DFT results

half-Heusler yttrium platinum antimonide by r²SCAN -> isochoric specific heat at 298 K 0.178 J/(g K)
HoYO₂Te [P2₁/m] by r²SCAN (remark: 4f levels left out) -> energy above hull 0.0 meV/atom, density 6.82 g/cm³, formation energy with spin-orbit coupling -3.282 eV/atom
Hf₃PtN [Cmcm], (011) slab by r²SCAN -> work function 3.73 eV
L12 NpGa₃ by r²SCAN -> formation energy -0.38 eV per atom
NaGaBiSb₃ [Pnma], temperature: 300 by Boltzmann equation in r2SCAN+rVV10 -> mean lattice thermal conductivity at 300 K by the Boltzmann equation in r2SCAN 0.74 W/(m K), lattice thermal conductivity in its worst direction at 300 K by the Boltzmann equation in r2SCAN 0.38 W/(m K), ratio of the best direction's lattice thermal conductivity to the worst's at 300 K by the Boltzmann equation in r2SCAN 3.72, mean width of the phonons, as a share of their frequency, at 300 K by the Boltzmann equation in r2SCAN 3.46 %, share of the lattice thermal conductivity that is tunnelling between modes at 300 K by the Boltzmann equation in r2SCAN 12.10 %
BaCaAu₂Zn₂ [P3̄m1] by HSE06 -> lowest optical phonon at the zone centre (negative if imaginary) 53.46 cm⁻¹
Ba₂ZnAs₂ [Ibam], (010) slab, Ba-terminated, with As beneath, from the bulk band edges by r2SCAN+rVV10 -> surface electron affinity 1.96 eV
LiCoP3O9 [P212121] by r2SCAN+U -> energy above hull 0.0 meV/atom, density 3.26 g/cm³
SrPt₄Zn₈ [I4/mmm] by r²SCAN (remark: metallic, and in good metals electrons carry most of the heat) -> bulk over shear modulus 2.74, longitudinal sound speed 4.06 km/s, transverse sound speed 2.01 km/s, mean sound speed 2.26 km/s, Debye temperature 265 K, minimum lattice thermal conductivity 0.70 W/(m K)
Ba4HfAs4 [P42/nmc], at 300 K by r2SCAN+rVV10 -> frequency below which heat is carried in 100 nm grains (50%) 34 cm-1, frequency below which heat is carried in 100 nm grains (90%) 81 cm-1
La₅Cu₃ [P4/mmm] by r²SCAN -> states at the Fermi level 0.94 per eV per atom
SrGeAs2O8 [C2/m], on the lattice of SrGeP2O8 by r²SCAN -> lowest optical phonon at the zone centre (negative if imaginary) 50.43 cm⁻¹, mean electronic relative permittivity 3.158, long-wavelength refractive index (mean over directions) 1.777
Fe2TeI3 [Cm] by r2SCAN+U+rVV10 -> volume 33.4 Å³ per atom
bilayer LiTa2S4 by r2SCAN+rVV10 -> normal stiffness 68.5 GPa/nm, shear stiffness 20.2 GPa/nm, gap between the layers' outermost nuclei 2.947 Å
SrZnP₁₄ [Pnma] by r²SCAN -> mean electron effective mass 0.83 electron masses
TiMoSe4 [C2/m], sheet, 1 layer by r2SCAN+rVV10 -> work function 5.83 eV
CaIn₂TiO₆ [R3], 600 K by r²SCAN -> lattice thermal conductivity 3.7 W/(m K), isotopically pure lattice thermal conductivity 3.7 W/(m K), lattice thermal conductivity in 100 nm grains 2.7 W/(m K), lattice thermal diffusivity 1.2 mm²/s, isochoric heat capacity 3.12 MJ/(m³ K), heat capacity weighted anharmonic linewidth percent of frequency 5.5
NaB₂NbO₆ [R3̄] by r²SCAN -> lowest optical phonon at the zone centre (negative if imaginary) 157.2 cm⁻¹, mean electronic relative permittivity 3.567, long-wavelength refractive index (mean over directions) 1.889, birefringence (extraordinary less ordinary index) -0.313
CaNi₂AlSi [I4̄m2], lattice fixed to that of CaNi₂AlGa by r²SCAN -> mean distance to the nearest neighbour 2.528 Å, mean distance from the Si site to its 4 nearest neighbours 2.383 Å
BaRh₂P₂ [I4/mmm] by r²SCAN -> volume 19.8 Å³ per atom
RbTlUCl₆ [P3̄1c] by r2SCAN+U -> field gradient Vzz (Rb) 1.63 ×10²¹ V/m², field gradient's asymmetry (Rb) 0.00, quadrupole coupling size (Rb) 5.27 MHz, highest NQR line (Rb) 2.63 MHz, field gradient Vzz (Tl) 5.07 ×10²¹ V/m², field gradient's asymmetry (Tl) 0.00
La₂TiAu₄O₂ [Cmcm] by r²SCAN -> volume 19.0 Å³ per atom
Li₅Br₄Cl [P3m1] by r²SCAN -> formation energy -1.80 eV per atom
InGeSe₃ [P3̄1m], 300 K by r2SCAN+rVV10 -> frequency below which heat is carried in 100 nm grains (50%) 43 cm-1, frequency below which heat is carried in 100 nm grains (90%) 84 cm-1